Computed values

formula & symmetry & functional & result \\
\hline
Ir3O6(O2) & P2/m & DFT-r2SCAN & width of the hyperbolic range of photon energy 0.00 eV; chroma C* 29; lightness L* 61; redness a* 15; yellowness b* 25; least plasma energy over polarisations 1.42 eV \\
SrPdZn2 & Cmcm & DFT-r2SCAN & width of the hyperbolic range of photon energy 0.00 eV; chroma C* 13; lightness L* 85; redness a* -3; yellowness b* 12; least plasma energy over polarisations 3.39 eV \\
Ta$_{4}$MoTe$_{2}$ & I4/mmm & r2SCAN+rVV10 & width of the hyperbolic range of photon energy 0.00 eV; chroma C* 3; lightness L* 78; redness a* -1; yellowness b* 3; least plasma energy over polarisations 1.34 eV \\
YCu & Pm$\bar{3}$m & DFT-r2SCAN & width of the hyperbolic range of photon energy 0.00 eV; chroma C* 7; lightness L* 68; redness a* 5; yellowness b* 5; least plasma energy over polarisations 5.35 eV \\
Cs$_{3}$Te$_{2}$Cl$_{2}$ & I4/mmm & r2SCAN+rVV10 & width of the hyperbolic range of photon energy 2.66 eV; least plasma energy over polarisations 0.01 eV \\
Pd2IrTe6 & P-31m & r2SCAN+rVV10 & width of the hyperbolic range of photon energy 0.00 eV; chroma C* 3; lightness L* 81; redness a* 2; yellowness b* -2; least plasma energy over polarisations 3.91 eV \\
PdIn3 & P4/mmm & DFT-r2SCAN & width of the hyperbolic range of photon energy 0.00 eV; chroma C* 3; lightness L* 92; redness a* 1; yellowness b* 3; least plasma energy over polarisations 7.28 eV \\
AuSb$_{6}$ & R$\bar{3}$ & DFT-r2SCAN & width of the hyperbolic range of photon energy 0.00 eV; chroma C* 0.00; lightness L* 96; redness a* 0.00; yellowness b* 0.00; least plasma energy over polarisations 8.41 eV \\